First-principles data

Crystal  Symmetry  System  Functional  Result
Fe5Si2B  I4/mcm, tetragonal  -  a learned potential, on slabs that it relaxed and DFT didn't  average surface energy of the equilibrium crystal shape from slabs relaxed with a machine-learned potential rather than DFT 2.46 J/m^2; surface area share of the dominant form in the equilibrium morphology (slabs relaxed by ML potential, not DFT) 27 %; flatness of the Wulff construction from slabs optimized with a machine-learned interatomic potential and not with DFT 1.12; equilibrium crystal shape (ECS) elongation from MLFF-relaxed slabs without DFT relaxation 1; Wulff shape sphericity (MLIP-relaxed slabs, no DFT relaxation) 0.98
C15b Laves phase MgCu4Sn  -  face: (1 0 0)  a learned potential, on slabs that it relaxed and DFT didn't  average surface energy of the equilibrium crystal shape from slabs relaxed with a machine-learned potential rather than DFT 1.49 J/m^2; surface area share of the dominant form in the equilibrium morphology (slabs relaxed by ML potential, not DFT) 30 %; flatness of the Wulff construction from slabs optimized with a machine-learned interatomic potential and not with DFT 1; equilibrium crystal shape (ECS) elongation from MLFF-relaxed slabs without DFT relaxation 1; Wulff shape sphericity (MLIP-relaxed slabs, no DFT relaxation) 0.98; Wulff area fraction of {100} from slabs relaxed with a machine-learned potential and not with DFT 14 %